HSE06 + spin-orbit coupling run on monoclinic MgSeO3·2H2O (P2_1/c, No. 14), mobile electrons finished: thermoelectric power at 300 K and a carrier density of 1e+18 cm⁻³ = -599 μV K⁻¹, thermoelectric power at 300 K and a carrier density of 1e+19 cm⁻³ = -402 μV K⁻¹, thermoelectric power at 300 K and a carrier density of 1e+20 cm⁻³ = -213 μV K⁻¹, thermoelectric power at 300 K and a carrier density of 1e+21 cm⁻³ = -73 μV K⁻¹